With DFT (r2SCAN), we obtain for Sc2AgF8 (space group C2/m) a frequency of the lowest Γ-point optical mode (negative values denote imaginary frequencies) of 67.92 cm^-1. With hybrid DFT (HSE06), we obtain for tetragonal NiIr₂W (space group I4/mmm) a frequency of the lowest Γ-point optical mode (negative values denote imaginary frequencies) of 115.3 cm^-1. With PET-OMat-S (machine-learned potential), we obtain for AlZn3 (space group R-3m) (-3% biaxial strain in the (0001) plane) a frequency of the lowest Γ-point optical mode (negative values denote imaginary frequencies) of 86.71 cm^-1. With DFT (r2SCAN), we obtain for orthorhombic SnSrO₃ (space group Cmcm) a frequency of the lowest Γ-point optical mode (negative values denote imaginary frequencies) of 93.49 cm^-1, a direction-averaged optical dielectric constant of 3.939 and a long-wavelength refractive index n_∞ averaged over polarisation directions of 1.985. Calculations on tetragonal W₃Nb (space group P4/mmm) with HISS yield a frequency of the lowest Γ-point optical mode (negative values denote imaginary frequencies) of 164.0 cm^-1. With PET-OMat-S (machine-learned potential), we obtain for tetragonal SrRbSb (space group P4/nmm) a frequency of the lowest Γ-point optical mode (negative values denote imaginary frequencies) of 30.07 cm^-1. With MACE-MPA-0+D3(BJ) (machine-learned potential), we obtain for monoclinic Sn₂O₃ (space group C2/m) (+1% biaxial strain in the (001) plane) a frequency of the lowest Γ-point optical mode (negative values denote imaginary frequencies) of 63.55 cm^-1. Calculations on monoclinic Rb₂I₂BrCl (space group Cm) with DFT (r2SCAN) yield a frequency of the lowest Γ-point optical mode (negative values denote imaginary frequencies) of 23.82 cm^-1, a direction-averaged optical dielectric constant of 3.150 and a long-wavelength refractive index n_∞ averaged over polarisation directions of 1.775. Calculations on tetragonal AlCd₂LiSe₄ (space group I4̄2m) with PET-MAD-S 1.6 (machine-learned potential) yield a frequency of the lowest Γ-point optical mode (negative values denote imaginary frequencies) of 57.62 cm^-1. Calculations on NaBa2SbO (space group P4/mmm) with DFT-PBEsol yield a frequency of the lowest Γ-point optical mode (negative values denote imaginary frequencies) of 52.23 cm^-1. With r²SCAN+D3(BJ)-ATM, we obtain for rhombohedral IrKS₂ (space group R3̄m) a frequency of the lowest Γ-point optical mode (negative values denote imaginary frequencies) of 114.9 cm^-1, a direction-averaged optical dielectric constant of 7.868 and a long-wavelength refractive index n_∞ averaged over polarisation directions of 2.805. Calculations on tetragonal AuCaSi₃ (space group I4mm) with PET-MAD-S 1.6 (machine-learned potential) yield a frequency of the lowest Γ-point optical mode (negative values denote imaginary frequencies) of 102.7 cm^-1. With N12, we obtain for trigonal SnGe₆Si (space group P3m1) (at 1 GPa) a frequency of the lowest Γ-point optical mode (negative values denote imaginary frequencies) of 42.36 cm^-1. With DFT-PBEsol, we obtain for monoclinic Zn₃PI₃ (space group Pm) (-2.4% uniaxial strain along [100]) a frequency of the lowest Γ-point optical mode (negative values denote imaginary frequencies) of 34.84 cm^-1, a direction-averaged optical dielectric constant of 6.226 and a long-wavelength refractive index n_∞ averaged over polarisation directions of 2.495. With PET-OMat-S (machine-learned potential), we obtain for tetragonal Pt₃YP (space group P4mm) a frequency of the lowest Γ-point optical mode (negative values denote imaginary frequencies) of 72.68 cm^-1. With DFT-PBEsol, we obtain for V3Se (space group Pm-3n) (on the lattice of Nb3Se) a frequency of the lowest Γ-point optical mode (negative values denote imaginary frequencies) of 52.15 cm^-1.